DFT results

brownmillerite Ca₂MnFeO₅ was studied in r2SCAN with spin–orbit coupling, where its magnetocrystalline anisotropy K equals 0.82 MJ/m³ and its E_MCA equals 0.28 meV per magnetic atom. hexagonal ZrPd₂Zn₃ [P6/mmm] was studied in r2SCAN meta-GGA, where its ħω_p equals 4.55 eV, its Fermi-surface rms average of vF equals 4.50 ×10⁵ m/s, its figure of merit ρ0λ equals 12.6 ×10⁻¹⁶ Ω m², its plasma frequency along the direction where it is lowest equals 4.00 eV, its maximum Drude plasma frequency equals 5.50 eV and its ρ0λ along the best axis equals 9.43 ×10⁻¹⁶ Ω m². monoclinic NaAgS₅ [P2/c] was studied in r2SCAN meta-GGA, where its formation energy equals -0.29 eV atom⁻¹. Mg6SeS5 [C2/m] was studied in r2SCAN meta-GGA, where its linear strain along a (%) per 1% increase in volume equals 0.33, its per cent change in b-axis length for a unit-cell volume change of 1 per cent equals 0.34 and its linear strain along c (%) per 1% increase in volume equals 0.33. Within PBE0, the (Fᵢ + Y_Zr) complex in monoclinic zirconium oxide (remark: Y_Zr–F_i(0) can rearrange into a lower defect; the host may rearrange around Y_Zr–F_i(0); Y_Zr–F_i can rearrange into a lower defect; F_i(+1) can rearrange into a lower defect; F_i can rearrange into a lower defect) is found to have a binding energy of the complex (Y_Zr[-] + Fᵢ[+] → (Y_Zr-Fᵢ)[0], positive if bound) of 2.07 eV. rhombohedral CrTi₃Se₈ [R3̄m] was studied in r2SCAN+rVV10, where its sliding barrier ΔE_slide equals 2.93 meV Å⁻² and its energy barrier for interlayer sliding at the more resistant gap if two exist equals 2.93 meV Å⁻². Srᵢ[0] in orthorhombic SrMg₂Ti₂O₇ [Imm2] (24-atom supercell, referenced to the pure elements) was studied in SevenNet-l3i5 (machine-learned potential), where its energy of formation equals 3.81 eV. W [Pm-3n] was studied in DFT (PBEsol), where its unit cell dimension a equals 5.032 angstrom, its density ρ equals 19.16 g/cc and its mean NN distance equals 2.590 angstrom. When it is measured, a = 5.036 Å (β, cubic, possibly oxygen-stabilised) and the density is 19.1 g/cm³ (β (A15, Cr3Si type), pycnometric). trigonal TlAgTiF₆ [P3] was studied in r2SCAN meta-GGA, where its electron effective mass for density of states calculations equals 10 mₑ, its conduction band effective density of states Nc at 300 K equals 8e+20 cm^-3, its energy separation between the two lowest conduction bands equals 0.02 eV, its mh equals 26 mₑ, its DOS effective mass m*_DOS (holes) equals 32 mₑ and its valence band effective density of states Nv at 300 K equals 4.6e+21 cm^-3. Si on Hf's site next to Ta on Hf's site in HfO2 [Pca21] was studied in PBE0 (remark: the host may rearrange around Si_Hf–Ta_Hf(+3)), where its E(2+/3+) - E_VBM equals 0.74 eV. orthorhombic RaZnS₂ [Cmcm] was studied in r2SCAN+rVV10, where its Ra-site Vzz equals -5.90 ×10²¹ V/m², its EFG asymmetry parameter η at the Ra site equals 0.80, its Zn-site Vzz equals -1.80 ×10²¹ V/m², its EFG asymmetry parameter η at the Zn site equals 0.61, its size of the Zn NMR quadrupolar coupling CQ equals 5.32 MHz and its highest pure quadrupole resonance frequency of zinc equals 1.50 MHz. the I4₁/amd dimolybdenum nitride (100)/Pnma germanium selenide (100) interface was studied in r2SCAN+rVV10 (remark: this method failed a lab check: work of separation), where its separation work equals 1.53 J/m². rhombohedral Ni₄As₃Se₅ [R3] was studied in r2SCAN meta-GGA, where its average Bader volume of Ni equals 11.5 Å^3, its average Bader volume of As equals 18.5 Å^3 and its average Bader volume of Se equals 20.4 Å^3. InSeI [P3m1] was studied in r2SCAN+rVV10, where its I-site Vzz equals 2.81 ×10²¹ V/m², its EFG asymmetry parameter η at the I site equals 0.00, its size of the I NMR quadrupolar coupling CQ equals 46.8 MHz and its highest pure quadrupole resonance frequency of iodine equals 14.0 MHz. Within r2SCAN+rVV10 with HSE06 band edges, the P6₃/m Sr₃GaN₃ (0001)/Fm3̄m cadmium fluoride (111) heterojunction is found to have a valence band lineup (Sr₃GaN₃ measured from CdF₂) of 3.29 eV and a conduction band lineup (Sr₃GaN₃ measured from CdF₂) of -0.512 eV. rhombohedral Li₃CaVN₃ [R3̄] was studied in r2SCAN meta-GGA, where its N-site Vzz equals 3.54 ×10²¹ V/m², its EFG asymmetry parameter η at the N site equals 0.75, its size of the N NMR quadrupolar coupling CQ equals 1.75 MHz and its highest pure quadrupole resonance frequency of nitrogen equals 1.64 MHz. Within r2SCAN+U shifted to the HSE06 gap, triclinic Ba₂MgMo₄O₁₀(SeO₃)₄ [P1] is found to have a refractive index at 589 nm for light polarized at 25° to a of 2.04, a n (λ = 589 nm, E at 30° to c) of 2.09 and an index of refraction at 589 nm along a principal axis tilted 34° from b of 2.14. Within HSE06 hybrid DFT, ZrTaMo6 [Amm2] is found to have a calculated band-gap energy of 0.00 eV. orthorhombic Ca₅Rh₂Ag₂ [Cmce] was studied in r2SCAN meta-GGA, where its interband part of Im ε(ω) at a photon energy of 3 eV equals 8.4 and its interband part of Im ε(ω) at a photon energy of 5 eV equals 2.4. Within r2SCAN+rVV10 with HSE06 band edges, the R3̄m KDyS₂ (101̄4)/Fd3̄m germanium (110) heterojunction (remark: 4f levels left out) is found to have a valence band lineup (KDyS₂ measured from Ge) of -2.16 eV and a conduction band lineup (KDyS₂ measured from Ge) of 0.332 eV. Within r2SCAN meta-GGA, orthorhombic SrYCuS₃ [Cmcm] is found to have an electron Fröhlich coupling constant of 1.71, an electron-polaron binding energy Eb of 56 meV, an effective mass of the electron polaron of 0.91 mₑ, an αh of 2.02, a hole polaron binding energy of 66 meV and a m* (hole polaron) of 1.3 mₑ. hexacelsian (barium aluminum silicate) [P3̄] was studied in r2SCAN meta-GGA, where its net magnetization equals 0.00 Bohr magnetons per atom. Within r2SCAN with spin–orbit coupling, holes in trigonal LiSrAlF₆ (lithium strontium aluminum fluoride) [P3̄1c] (remark: The holes are so heavy that they may hop rather than move in bands, which the calculation assumes) is found to have a (PF/τ)_max (300 K) of 6.3 ×10¹⁰ W/(m K² s), a (PF/τ)_max (600 K) of 6.7 ×10¹⁰ W/(m K² s) and a (PF/τ)_max (900 K) of 6.7 ×10¹⁰ W/(m K² s). tetragonal NiIr₂Cu [P4mm] was studied in r2SCAN meta-GGA, where its D(EF) with spin-orbit interaction equals 0.95 per eV per atom and its cohesive energy including spin-orbit coupling equals 5.25 eV atom⁻¹.